formula; symmetry; method; result
B2CeIr3; No. 191; GGA-PBE; "density 14.86 g/cm3; energy relative to competing phases -17 meV atom⁻¹; cohesive energy (E_coh) 7.14 eV atom⁻¹; N(EF) 0.74 per eV per atom"
F3GaH3N; No. 39; r²SCAN+rVV10; "density 3.40 g/cm3; energy relative to competing phases -16 meV atom⁻¹; cohesive energy (E_coh) 3.93 eV atom⁻¹"
IInPb3S3; No. 156; r²SCAN+rVV10; "density 6.78 g/cm3; energy relative to competing phases 51 meV atom⁻¹; cohesive energy (E_coh) 3.43 eV atom⁻¹"
SbSi5Ti2V; No. 59; r²SCAN; "density 5.07 g/cm3; energy relative to competing phases 53 meV atom⁻¹; cohesive energy (E_coh) 4.90 eV atom⁻¹; N(EF) 0.23 per eV per atom"
AlF6Ni; No. 2; r²SCAN+U; "density 3.92 g/cm3; energy relative to competing phases 52 meV atom⁻¹"
NaBa2IO6; Fm-3m; r²SCAN; "density 5.95 g/cm3; cohesive energy (E_coh) 4.35 eV atom⁻¹"
Ba2HfSe4; No. 139; r²SCAN; "density 5.84 g/cm3; cohesive energy (E_coh) 4.97 eV atom⁻¹"
Al2Si5P3; I-4m2; r²SCAN; "density 2.39 g/cm3; energy relative to competing phases 85 meV atom⁻¹; cohesive energy (E_coh) 4.32 eV atom⁻¹; N(EF) 0.21 per eV per atom"